{"formula": "EuRh2P2", "sg": "I4/mmm", "case": "(103) surface, ending in Rh over P", "xc": "r2SCAN", "moment within spheres of topmost atoms (Eu) [μB]": 6.76}
{"formula": "Rh2NiGe", "sg": "Fmmm", "xc": "r2SCAN with spin–orbit coupling", "spin magnetisation [T]": 0.30, "lab value": "Rh2NiGe (phase not stated): saturation moment per atom = 0.142 μB (5 K)"}
{"formula": "monoclinic ZrO2", "sg": "P21/c", "case": "Pt on Zr's site, in the growth that favours it most", "xc": "r2SCAN with HSE06 band edges", "formation energy with Fermi level in mid gap [eV]": 1.59}
{"formula": "glassy Si–Al–O (28.8 at.% Si, 5.5 at.% Al and 65.8 at.% O)", "xc": "r2SCAN+rVV10", "remark": "a learned potential made the glass", "density [g/cm³]": 2.31}
{"formula": "WRe₃Be₈", "sg": "No. 156", "xc": "r2SCAN", "states at the Fermi level per eV per atom of its element (W 5d)": 0.47, "states at the Fermi level per eV per atom of its element (Re 5d)": 0.57}
{"formula": "GdBiI6", "sg": "C2", "xc": "r2SCAN+rVV10", "layer ionisation energy [eV]": 6.81, "layer electron affinity [eV]": 4.11, "layer net moment [μB per formula unit]": 7, "layer thickness between outermost nuclei [Å]": 3.56, "layer strain when freed [%]": 0.3, "layer spacing in the crystal [Å]": 6.99}
{"formula": "MgGa2SiN4", "sg": "I-42m", "xc": "r2SCAN", "field gradient Vzz (Mg) [×10²¹ V/m²]": 1.88, "field gradient's asymmetry (Mg)": 0.00, "quadrupole coupling size (Mg) [MHz]": 9.05, "highest NQR line (Mg) [MHz]": 2.71, "field gradient Vzz (Ga) [×10²¹ V/m²]": 1.06, "field gradient's asymmetry (Ga)": 0.00}
{"formula": "Ti₃RuRh₂SiP₂", "sg": "No. 38", "xc": "r2SCAN+rVV10", "volume [Å³/atom]": 13.8}
{"formula": "Sr₃Si₂As₄", "sg": "No. 15", "case": "Sn_As center, site (0.25, 0.2, 0.28), multiplicity 8, Wyckoff letter f", "xc": "r2SCAN+rVV10 with HSE06 band edges", "zero phonon line (hole capture at charge -1) [eV]": 0.91, "relaxation energy (hole capture at charge -1) [eV]": 0.21, "mean phonon energy (hole capture at charge -1) [meV]": 27, "lower bound on the Huang Rhys factor (hole capture at charge -1)": 7.6, "classical barrier to nonradiative capture (hole capture at charge -1) [eV]": 0.60, "emission peak if radiative (hole capture at charge -1) [eV]": 0.70}
{"formula": "TiSnS₂Se₂", "sg": "No. 8", "xc": "rev-vdW-DF2", "volume [Å³/atom]": 23.4}
{"formula": "Y₃PtSn₃", "sg": "No. 12", "case": "Mössbauer hyperfine parameters of 119Sn", "xc": "r2SCAN", "mean isomer shift against CaSnO3 or SnO2 [mm/s]": 1.79}
{"formula": "Sc₄AlSnN", "sg": "No. 63", "xc": "r2SCAN", "electrons per atom (filled shells, Sc 3d)": 1.7, "band centre from the Fermi level (filled shells, Sc 3d) [eV]": -2.20, "electrons per atom (filled shells, Al 3p)": 2.8, "band centre from the Fermi level (filled shells, Al 3p) [eV]": -1.47, "electrons per atom (filled shells, Sn 5s)": 1.4, "band centre from the Fermi level (filled shells, Sn 5s) [eV]": -7.77}